Compound, Symmetry, Case, Theory, Result
BaVNiP2, I-4m2, -2% biaxial strain in the (001) plane, PBEsol+DMFT, electronic heat capacity coefficient 26.635 mJ/(mol K²)
CrFeCoSi, F-43m, -, DFT-r2SCAN, E_hull 138 meV atom⁻¹; cohesion energy 4.56 eV atom⁻¹; electronic DOS g(EF) 0.47 per eV per atom; band-structure Sommerfeld coefficient γ_band 4.44 mJ/(mol K²); density 7.50 g/cm3
Pr11Ni4In9, Cmmm, -, DFT-r2SCAN, E_hull 0.0 meV atom⁻¹; electronic DOS g(EF) 0.59 per eV per atom; band-structure Sommerfeld coefficient γ_band 33.6 mJ/(mol K²); density 7.41 g/cm3
TaPd3Au2, Cmmm, -, DFT-r2SCAN, E_hull 36 meV atom⁻¹; cohesion energy 4.81 eV atom⁻¹; electronic DOS g(EF) 0.34 per eV per atom; band-structure Sommerfeld coefficient γ_band 4.74 mJ/(mol K²); density 15.5 g/cm3; ΔHf (incl. SOC) -0.314 eV atom⁻¹